Computed values

Task: estimate the r²SCAN result for CdTe2 (cadmium telluride) [Pa-3, #205].
Answer: total spin moment 0.00 μB/formula unit